Simulation summary

hybrid DFT (HSE06) predicts that Cl_O in Cd3SiO5 in P4/nmm, No. 129 (direct coordinates 0.25 0.25 0.89, Wyckoff symbol 2c) (remark: further charges may be stable) has a charge-state transition level (+/0) referenced to the VBM of 2.50 eV and a charge-state transition level (+/0) under the CBM of 0.02 eV.
DFT (r2SCAN) predicts that a dilute Pt dopant in WC-type NbN (remark: it replaces Nb) has a solution energy referenced to the solute chemical potential at saturation of 3.71 eV and a change in volume on solute incorporation of 1.6 Å³ per solute atom.
DFT (r2SCAN) gives Ba2Cu3O5 in Cmmm, No. 65 an n-type DOS effective mass of 12 m0, a N_C (300 K) of 1e+21 cm^-3, a spacing of the two lowest conduction bands in the spin channel of the CBM of 0.53 eV, a hole eff. mass of 0.72 m0, a m_h* (DOS) of 3.2 m0 and a valence band effective density of states N_v at room temperature of 1.5e+20 cm^-3.
r2SCAN+rVV10 gives C16H16N2O2S2 in C2/c, No. 15 an E(VB) − E(VB−1) of 0.00 eV.
r2SCAN with spin–orbit coupling predicts that p-type conduction in BiSeI in Pnma, No. 62 (remark: The undoped crystal's own electrons and holes change the coefficient by 10 μV/K or more up to 10¹⁸ per cm³ at 900 K, and the second set's often at heavier doping and lower temperature too. Those values hang on the gap, and on giving electrons and holes the same relaxation time. r2SCAN usually makes a gap too narrow. HSE06 gives these bands a gap of 1.39 eV) has a Seebeck coefficient α for a doping density of 1e+18/cm³ at room temperature of 610 μV/K, a Seebeck coefficient α for a doping density of 1e+19/cm³ at room temperature of 412 μV/K, a Seebeck coefficient α for a doping density of 1e+20/cm³ at room temperature of 220 μV/K and a Seebeck coefficient α for a doping density of 1e+21/cm³ at room temperature of 70 μV/K.
r2SCAN+rVV10 gives KSr3Br7 in C2/m, No. 12 an E above hull of 64 meV per atom, an energy of cohesion of 3.85 eV per atom and a calculated density of 3.76 g/cm3.
HSE06+BSE predicts that C2F6Se in P21/m, No. 11 (P = 4.5 GPa) has a binding energy of the first direct exciton of 2.878 eV.
r2SCAN with hybrid band edges gives the interface between a-TiZnO3 and GaN (remark: a learned potential made the glass) a valence band offset (barrier for holes from GaN into TiZnO3) of 0.695 eV.
r2SCAN with HSE06's shift predicts that melt-quenched amorphous Ge0.14Sb0.27Te0.59 (remark: a learned potential made the glass) has a refractive index (1550 nm) of 4.994.
r2SCAN with spin–orbit coupling gives In4AsP3 in P-43m, No. 215 (remark: The undoped crystal's own electrons and holes change the coefficient by 10 μV/K or more up to 10¹⁸ per cm³ at 900 K, and the second set's often at heavier doping and lower temperature too. Those values hang on the gap, and on giving electrons and holes the same relaxation time. r2SCAN usually makes a gap too narrow. HSE06 gives these bands a gap of 1.10 eV) a S (undoped, τ ∝ 1/DOS, 600 K) of -630 μV/K and a S (undoped, τ ∝ 1/DOS, 900 K) of -405 μV/K.
DFT (r2SCAN) gives MgTa4Ru5 in P4/mmm, No. 123 an electronic density of states at the Fermi level N(E_F) of 0.60 per eV per atom.
hybrid DFT (HSE06) gives Pb3VCl8 in C222, No. 21 a max. abs. magnetic moment per V atom (within atomic spheres) of 2.52 μ_B.
DFT-PBEsol gives In3AlP3As in Cm, No. 8 a lowest q = 0 optical phonon frequency ν_opt (minus sign if imaginary) of 47.81 cm^-1.
DFT (r2SCAN) predicts that Tb2Rh3Sn5 in Cmc21, No. 36 has an electron occupation of the 5d subshell per terbium atom of 2.2, an E_F-referenced center of mass of the occupied Tb 5d partial DOS of -2.51 eV, an electron occupation of the 4d subshell per rhodium atom of 8.5, an E_F-referenced center of mass of the occupied Rh 4d partial DOS of -2.47 eV, an electron occupation of the 5s subshell per tin atom of 1.3 and an E_F-referenced center of mass of the occupied Sn 5s partial DOS of -7.70 eV.
DFT (r2SCAN) gives SrNi2B2 (1 1 0) in Cmcm, No. 63 (terminated by 2 B over SrNi2) a surface formation energy of 1.74 J/m^2.
r2SCANh gives inverse spinel CoGa2O4 in Imma, No. 74 a spin moment of cobalt of 2.58 μ_B.